DFT results

Formula  Space group  Method  Result
EuPuF$_6$  #225  r²SCAN  E_above_hull 112 meV per atom; cohesive energy 5.34 eV per atom; DOS at the Fermi level 0.75 per eV per atom; bare linear specific-heat coefficient γ$_b$ 14.16 mJ/(mol K²); density 4.52 g cm⁻³; energy of formation including the spin-orbit interaction -3.985 eV per atom
CsKCd$_2$BiSb  #156  r2SCAN+rVV10  E_above_hull 33 meV per atom; cohesive energy 2.07 eV per atom; DOS at the Fermi level 0.011 per eV per atom; bare linear specific-heat coefficient γ$_b$ 0.18 mJ/(mol K²); density 5.37 g cm⁻³; energy of formation including the spin-orbit interaction -0.451 eV per atom
La$_3$AuZn$_3$  #44  r²SCAN  E_above_hull 50 meV per atom; cohesive energy 3.28 eV per atom; DOS at the Fermi level 0.90 per eV per atom; bare linear specific-heat coefficient γ$_b$ 14.84 mJ/(mol K²); density 7.56 g cm⁻³; energy of formation including the spin-orbit interaction -0.483 eV per atom
ScMg$_2$In  #63  r²SCAN  E_above_hull 8 meV per atom; cohesive energy 2.76 eV per atom; DOS at the Fermi level 0.44 per eV per atom; bare linear specific-heat coefficient γ$_b$ 4.12 mJ/(mol K²); density 3.96 g cm⁻³